r2SCAN meta-GGA run on orthorhombic AgCaZn in Imm2, No. 44 finished: energy above hull = 0.0 meV/atom, cohesive energy = 2.44 eV/atom, states at Fermi level = 0.55 per eV per atom, unenhanced Sommerfeld coefficient = 3.90 mJ/(mol K²), density = 5.40 g/cm³
r2SCAN+rVV10, harmonic, at constant volume run on trigonal SeTe4Zn5 in P3m1, No. 156 finished: harmonic heat capacity at 298 K by r2SCAN = 240 J/(mol K)
PBEsol+DMFT run on hexagonal PRuY in P-62m, No. 189 finished: electronic heat capacity coefficient γ = 2.268 mJ/(mol K²)
r2SCAN meta-GGA run on Sr3Al2SnSi in Imm2 finished: energy above hull = 15 meV/atom, cohesive energy = 3.46 eV/atom, states at Fermi level = 0.28 per eV per atom, unenhanced Sommerfeld coefficient = 4.69 mJ/(mol K²), density = 3.67 g/cm³, formation energy with spin-orbit coupling = -0.536 eV/atom
r2SCAN meta-GGA run on Ca2Pd4Sn3Sb in P-4m2 finished: energy above hull = 65 meV/atom, cohesive energy = 3.98 eV/atom, states at Fermi level = 0.42 per eV per atom, unenhanced Sommerfeld coefficient = 9.9 mJ/(mol K²), density = 7.25 g/cm³, formation energy with spin-orbit coupling = -0.688 eV/atom
r2SCAN meta-GGA run on orthorhombic CuNiZn2 in Pmmn, No. 59 finished: energy above hull = 13 meV/atom, cohesive energy = 3.04 eV/atom, states at Fermi level = 0.37 per eV per atom, unenhanced Sommerfeld coefficient = 3.44 mJ/(mol K²), density = 8.76 g/cm³
PET-MAD, harmonic, on a structure that the potential relaxed and DFT didn't run on monoclinic As4Ba2La2Ni in P21/c, No. 14 finished: ratio of the lowest phonon gap's upper edge to its lower (1 if there is no gap) by a learned potential = 1.33, zero-point energy by a learned potential = 21.1 meV per atom, vibrational entropy at 298 K by a learned potential = 379.8 J/(mol K)
r2SCAN meta-GGA run on tetragonal Ga7InSr2 in P-4m2, No. 115 finished: energy above hull = 12 meV/atom, cohesive energy = 3.04 eV/atom, states at Fermi level = 0.23 per eV per atom, unenhanced Sommerfeld coefficient = 5.4 mJ/(mol K²), density = 5.90 g/cm³
r2SCAN meta-GGA run on Sr2Pd6InSi in C2/m finished: energy above hull = 84 meV/atom, cohesive energy = 4.17 eV/atom, states at Fermi level = 0.31 per eV per atom, unenhanced Sommerfeld coefficient = 7.3 mJ/(mol K²), density = 7.38 g/cm³
r2SCAN+U+rVV10 run on NiSb2F12 in P-1 finished: isochoric heat capacity (50 K) = 61 J/(mol K), isochoric heat capacity (100 K) = 147 J/(mol K), isochoric heat capacity (200 K) = 249 J/(mol K), isochoric heat capacity (298 K) = 300 J/(mol K), isochoric heat capacity (600 K) = 351 J/(mol K), isochoric heat capacity (1000 K) = 366 J/(mol K)
a learned potential, harmonic, at constant volume, without any electrons' part, on a structure that the potential relaxed and DFT didn't run on HfBi in Cmcm finished: harmonic heat capacity at 298 K by a learned potential = 48.8 J/(mol K)
r2SCAN meta-GGA run on orthorhombic AgO8P2Pd2 in Fddd, No. 70 finished: isochoric heat capacity (50 K) = 42 J/(mol K), isochoric heat capacity (100 K) = 99 J/(mol K), isochoric heat capacity (200 K) = 176 J/(mol K), isochoric heat capacity (298 K) = 222 J/(mol K), isochoric heat capacity (600 K) = 286 J/(mol K), isochoric heat capacity (1000 K) = 309 J/(mol K)
r2SCAN meta-GGA run on tetragonal BCa3N3 in P4/mmm, No. 123 finished: vibrational entropy (50 K) = 4.9 J/(mol K), vibrational entropy (100 K) = 28.0 J/(mol K), vibrational entropy (200 K) = 86.1 J/(mol K), vibrational entropy (298 K) = 135.1 J/(mol K), vibrational entropy (600 K) = 237.3 J/(mol K), vibrational entropy (1000 K) = 320.6 J/(mol K)
r2SCAN meta-GGA run on tetragonal Co4Fe5 in I4/mmm, No. 139 finished: energy above hull = 53 meV/atom, cohesive energy = 4.85 eV/atom, states at Fermi level = 0.43 per eV per atom, unenhanced Sommerfeld coefficient = 9.18 mJ/(mol K²), density = 8.33 g/cm³
r2SCAN+rVV10 run on trigonal Hf2SSe3 in P-3m1, No. 164 finished: vibrational entropy (50 K) = 28.2 J/(mol K), vibrational entropy (100 K) = 78.6 J/(mol K), vibrational entropy (200 K) = 160.2 J/(mol K), vibrational entropy (298 K) = 214.8 J/(mol K), vibrational entropy (600 K) = 316.2 J/(mol K), vibrational entropy (1000 K) = 391.8 J/(mol K)
PBEsol+DMFT run on SrNiP6 in C2/m, on the lattice of SrPdP6 finished: electronic heat capacity coefficient γ = 0.640 mJ/(mol K²)
r2SCAN meta-GGA run on monoclinic Ca3In4Mg2 in C2/m, No. 12 finished: energy above hull = 21 meV/atom, cohesive energy = 2.60 eV/atom, states at Fermi level = 0.32 per eV per atom, unenhanced Sommerfeld coefficient = 6.75 mJ/(mol K²), density = 4.31 g/cm³
r2SCAN meta-GGA run on rhombohedral Cr3S8Sn in R-3m, No. 166 finished: energy above hull = 138 meV/atom, cohesive energy = 3.75 eV/atom, states at Fermi level = 0.56 per eV per atom, unenhanced Sommerfeld coefficient = 15.8 mJ/(mol K²), density = 3.69 g/cm³, formation energy with spin-orbit coupling = -0.636 eV/atom
r2SCAN meta-GGA run on orthorhombic CuTeY4 in Pnma, No. 62 finished: energy above hull = 38 meV/atom, cohesive energy = 4.35 eV/atom, states at Fermi level = 0.72 per eV per atom, unenhanced Sommerfeld coefficient = 10.14 mJ/(mol K²), density = 5.64 g/cm³, formation energy with spin-orbit coupling = -0.576 eV/atom
r2SCAN+U run on orthorhombic manganese selenate (MnSeO4) in Cmcm, No. 63 finished: vibrational entropy (50 K) = 9.6 J/(mol K), vibrational entropy (100 K) = 34.2 J/(mol K), vibrational entropy (200 K) = 84.0 J/(mol K), vibrational entropy (298 K) = 124.2 J/(mol K), vibrational entropy (600 K) = 211.8 J/(mol K), vibrational entropy (1000 K) = 283.8 J/(mol K)
r2SCAN meta-GGA run on cubic Fe3Mn in Pm-3n, No. 223 finished: energy above hull = 123 meV/atom, cohesive energy = 4.18 eV/atom, states at Fermi level = 0.35 per eV per atom, unenhanced Sommerfeld coefficient = 3.32 mJ/(mol K²), density = 7.56 g/cm³
r2SCAN meta-GGA run on orthorhombic Ge3La2Pd2 in Cmcm, No. 63 finished: energy above hull = 41 meV/atom, cohesive energy = 4.87 eV/atom, states at Fermi level = 0.44 per eV per atom, unenhanced Sommerfeld coefficient = 7.21 mJ/(mol K²), density = 7.93 g/cm³
PBEsol+DMFT run on cubic CoHfIrZn in F-43m, No. 216 finished: electronic heat capacity coefficient γ = 1.716 mJ/(mol K²)
r2SCAN meta-GGA run on hexagonal B6MgTa2 in P6/mmm, No. 191 finished: energy above hull = 55 meV/atom, cohesive energy = 6.69 eV/atom, states at Fermi level = 0.15 per eV per atom, unenhanced Sommerfeld coefficient = 3.15 mJ/(mol K²), density = 9.17 g/cm³, formation energy with spin-orbit coupling = -0.604 eV/atom
r2SCAN+rVV10 run on monoclinic AsCeNpO in P21, No. 4 finished: energy above hull = 163 meV/atom, cohesive energy = 5.90 eV/atom, states at Fermi level = 0.67 per eV per atom, unenhanced Sommerfeld coefficient = 6.28 mJ/(mol K²), density = 8.11 g/cm³, formation energy with spin-orbit coupling = -2.077 eV/atom
r2SCAN meta-GGA run on monoclinic MoW2 in C2/m, No. 12 finished: energy above hull = 10 meV/atom, cohesive energy = 7.18 eV/atom, states at Fermi level = 0.42 per eV per atom, unenhanced Sommerfeld coefficient = 2.94 mJ/(mol K²), density = 16.21 g/cm³, formation energy with spin-orbit coupling = 0.011 eV/atom
r2SCAN+DMFT at 600 K with a fixed double counting run on cubic Be4CoNi3 in Im-3m, No. 229, double counting: fixed, bands: r2scan, kelvin: 600 finished: magnetic ions' share of the states at the poorer edge of the gap by DMFT, taken as 0 if there is no gap or a wide band sets it = 0.00 %, electronic heat capacity coefficient by DMFT = 3.2 mJ/(mol K²)
r2SCAN meta-GGA run on Ti3Pd2Zn in P4mm finished: energy above hull = 30 meV/atom, cohesive energy = 4.41 eV/atom, states at Fermi level = 0.66 per eV per atom, unenhanced Sommerfeld coefficient = 9.30 mJ/(mol K²), density = 7.53 g/cm³
r2SCAN meta-GGA run on TbNi2Sb2 in P4/nmm (remark: 4f levels left out) finished: energy above hull = 89 meV/atom, states at Fermi level = 0.39 per eV per atom, unenhanced Sommerfeld coefficient = 4.60 mJ/(mol K²), density = 9.01 g/cm³, formation energy with spin-orbit coupling = -0.615 eV/atom
r2SCAN+rVV10, harmonic run on monoclinic Ag4Ge2HgS7 in Cc, No. 9 finished: top of the phonon spectrum by r2SCAN = 428 cm⁻¹, vibrational entropy at 298 K by r2SCAN = 536 J/(mol K), most imaginary phonon (negative, or 0 if there is none) by r2SCAN = 0 cm⁻¹, root-mean-square displacement of Ag along one axis at 0 K by r2SCAN = 0.0578 Å, mean frequency of Ag's vibrations by r2SCAN = 70 cm⁻¹, mean force constant of Ag by r2SCAN = 50 N/m
r2SCAN, harmonic run on ZrTaP in Pnma finished: ratio of the lowest phonon gap's upper edge to its lower (1 if there is no gap) by r2SCAN = 1.36, zero-point energy by r2SCAN = 40.6 meV per atom, vibrational entropy at 298 K by r2SCAN = 81.6 J/(mol K)
r2SCAN meta-GGA run on monoclinic Al3NbSc6 in P21/m, No. 11 finished: energy above hull = 87 meV/atom, cohesive energy = 4.39 eV/atom, states at Fermi level = 0.82 per eV per atom, unenhanced Sommerfeld coefficient = 19.4 mJ/(mol K²), density = 3.56 g/cm³